Simulation summary

DFT (PBE) predicts that YRu₂ [P6₃/mmc] has a unit cell volume of 214.6 Å³ and a number of formula units Z of 4.

DFT (PBEsol) gives TiRuNiAl [P4mm] a unit cell volume of 52.52 Å³ and a number of formula units Z of 1.

PET-OMat-S (machine-learned potential) gives Sc₂YN₃ [I4/mmm] a unit cell volume (Z = 2) of 152.3 Å³ and a volume per atom of 12.69 Å³.

r2SCAN meta-GGA predicts that TaNbO₄ [Pmmm] has a unit cell volume of 141.4 Å³ and a number of atoms in the cell of 12.

optB88-vdW gives WTiS2Se2 [P-6m2] a unit cell volume (6 atoms) of 123.9 Å³.

r2SCAN meta-GGA predicts that cubic antiperovskite Na₃OI has a unit cell volume of 101.7 Å³ and a number of atoms in the cell of 5.

HSE06 hybrid DFT predicts that SrTa₂Sb₂O₉ [I4/mmm] has a unit cell volume (Z = 2) of 362.6 Å³ and a volume per atom of 12.95 Å³.

r2SCAN+rVV10 predicts that h-ZrRuAs has a unit cell volume (Z = 3) of 146.5 Å³.

r2SCAN+U predicts that CoV2O6 [Pbcn] has a unit cell volume of 360.0 Å³, a number of formula units Z of 4 and a volume per atom of 10.00 Å³.

PET-OMAD-S (machine-learned potential) gives ZrNb₂PdSi₄ [Pm] a unit cell volume of 123.7 Å³ and a number of formula units Z of 1.

MACE-MPA-0 (machine-learned potential) gives TiNi₃SiGe [P6̄m2] a unit cell volume of 75.65 Å³ and a number of formula units Z of 1.

EAM (force field) predicts that AlCu [Imma] has a unit cell volume of 232.0 Å³, a number of atoms in the cell of 16 and a volume per atom of 14.50 Å³.